DFT results

* NaScBi2O6 (space group R3), -3% biaxial strain in the (0001) plane: PBEsol (remark: without LO-TO splitting) highest phonon wavenumber at q = 0 (without LO–TO splitting) 573 cm-1
* CaGa₂Se₄ (space group Fddd), Ga_Ca center, position 8a, x/a = 0.12, y/b = 0.12, z/c = 0.12: r2SCAN with HSE06 band edges (+/0) CTL above the VBM 0.86 eV, (+/0) CTL below the CBM 2.17 eV, (0/-) CTL above the VBM 1.02 eV, (0/-) CTL below the CBM 2.01 eV
* Ba₆Co₂₅S₂₇ (space group P-1): r²SCAN ΘCW -321 K
* Ho₄PdGa₁₂ (space group Im-3m): r²SCAN (remark: metallic, and in good metals electrons carry most of the heat) electronic heat conductivity λe at 300 K by the Wiedemann–Franz–Lorenz law 28 W m⁻¹ K⁻¹, ratio of bulk modulus to shear modulus 1.48, longitudinal speed of sound 4.45 km/s, shear wave velocity 2.65 km/s, Debye velocity 2.94 km/s, Debye temperature 332 K, glass limit of κ_lat 0.78 W m⁻¹ K⁻¹
* Ti₂MoGe₂Si₄ (space group C222): MACE-MPA-0 (machine-learned potential) ΔEf -0.46 eV atom⁻¹
* ordered SnTe₀.₅S₁.₅ (space group C2/m), Sb_Sn center, Wyckoff position 4g (0, 0.25, 0): r2SCAN+rVV10 with HSE06 band edges no-phonon line energy for hole trapping by the defect in charge state -1 0.59 eV, reorganisation energy λ for hole capture by a centre of charge -1 0.15 eV, mean phonon energy ħω for hole capture at q = -1 25 meV, lower bound on the Huang–Rhys factor S for hole capture in charge state -1 6.0, crossing-point barrier for nonradiative multiphonon hole capture by the center in charge state -1 0.31 eV, luminescence band maximum for radiative capture of a hole by the defect with charge -1 0.43 eV
* F-43m GaN(110) on Pca21 Bi2MoO6(100): r2SCAN+rVV10 separation work 1.63 J/m^2, minimum interfacial distance 1.88 Å, interface dipole potential 0.0717 eV
* V₂Pd₆Au (space group C2/m): r²SCAN (remark: metallic, and in good metals electrons carry most of the heat) ratio of bulk modulus to shear modulus 2.53, longitudinal speed of sound 4.77 km/s, shear wave velocity 2.43 km/s, Debye velocity 2.72 km/s, Debye temperature 329 K, glass limit of κ_lat 0.88 W m⁻¹ K⁻¹